Calculated properties

Zn4O3S in #121 | r2SCAN | mean on site force constant (Zn): 151 N/m | mean on site force constant (O): 183 N/m | mean on site force constant (S): 195 N/m
C6H16I4N2Pb in #14 | r2SCAN shifted to the HSE06 gap + spin-orbit coupling | refractive index at 589 nm (nearly perpendicular to the bc plane): 2.11 | refractive index at 589 nm (at 4° from c): 2.21 | refractive index at 589 nm (along b): 2.22
HfLi4Zn in F-43m | SCAN | density of states within about 0.2 eV of the Fermi level: 0.343 states/eV per atom
NbK2Cl2Br4 in #12, pressurized to 0.5 GPa | r2SCAN | longest distance from K to its first shell of neighbours: 3.694 Å | change in volume: -2.977 %
amorphous Se0.49Ge0.35Te0.16 | r2SCAN+rVV10 (remark: a learned potential made the glass) | density: 4.567 g/cm³ | Young's modulus: 19.612 GPa | mean coordination: 2.700 | mean bond length: 2.451 Å | formation energy: -0.136 eV/atom
Ag3Ni on amorphous HfO2 | r2SCAN (remark: a learned potential made the glass; this method failed a lab check: effective work function on HfO₂) | effective work function: 4.142 eV
Cr4NbZr in #216 | r2SCAN | colour CIELAB (L*): 85 | colour CIELAB (a*): -3 | colour CIELAB (b*): 5 | colour CIELAB (C*): 5
Ti16Hf8LiC16S12(0001) in #160, slab: large | r2SCAN | adsorption energy of H by r2SCAN: -0.14 eV
Ge2BiInTe5 in Cm | r2SCAN | calculated band gap: 0.35 eV
CuBSe2 in #33, at a temperature of 300 K | r2SCAN | frequency below which heat is carried in 100 nm grains (50%): 55 cm-1 | frequency below which heat is carried in 100 nm grains (90%): 166 cm-1
SrIn2O4 in Pnma | PBEsol (remark: without LO-TO splitting) | top optical phonon: 587 cm-1
SrRhCuSi2 in I-4m2 | r2SCAN | unscreened plasma energy of free electrons: 5.15 eV | lowest plasmon: 15.23 eV | plasmonic quality −ε1/ε2 at 633 nm: 0.80 | sunlight absorbed by an opaque piece: 39 % | daylight through a 10 nm film: 54 % | width of hyperbolic range: 0.00 eV
Hf3GeO8 in #215, germanium-on-hafnium antisite defect (Ge_{Hf}) | DD-RSH-CAM (remark: further charges may be stable) | transition level above valence band (+2/0): 1.60 eV | transition level below conduction band (+2/0): 5.60 eV | transition level above valence band (0/-2): 4.67 eV | transition level below conduction band (0/-2): 2.53 eV
SrTiPd2 in P4/mmm | r2SCAN | bulk modulus: 85 GPa
Ba3Ge6O12N2 in #147 | r2SCAN | mean on site force constant (Ba): 67 N/m | mean on site force constant (Ge): 573 N/m | mean on site force constant (O): 248 N/m | mean on site force constant (N): 393 N/m
AgCu3Ca4 in #25 | r2SCAN | electrons per atom (filled shells, Cu 3d): 9.9 | band centre from the Fermi level (filled shells, Cu 3d): -2.97 eV | electrons per atom (filled shells, Ag 4d): 9.9 | band centre from the Fermi level (filled shells, Ag 4d): -5.40 eV
wurtzite zinc monoxide, silicon at the zinc position paired with an oxygen monovacancy (Si_{Zn}–V_{O}) | r2SCAN | metastable transition level above valence band (+3/+2): 0.20 eV
Al3GaSbAs3 in #160, under uniaxial strain of -1.2% in the [1-100] direction | GFN1-xTB (tight binding) | lowest optical phonon at the zone centre (negative if imaginary): 12.10 cm⁻¹
Sn2Mn2Y in #139 | HSE06 (remark: not the ground state) | lowest optical phonon at the zone centre (negative if imaginary): 70.94 cm⁻¹
MnPdAs in P21/m | r2SCAN | electrons per atom (filled shells, As 4p): 3.8 | band centre from the Fermi level (filled shells, As 4p): -4.08 eV
C23H16 in P-1 | HSE06 | calculated band gap: 3.45 eV
Be13Yb in #226 | r2SCAN | energy of formation: -0.16 eV/atom
MoIn3O7 in #4 | r2SCAN+U (remark: has imaginary modes) | most imaginary phonon frequency: -65 cm-1 | highest phonon frequency: 902 cm-1 | highest longitudinal phonon frequency at gamma: 902 cm-1
ZnHg2S3(010) in #36, 10.5-Å-thick slab | optB88-vdW | calculated band gap: 0.88 eV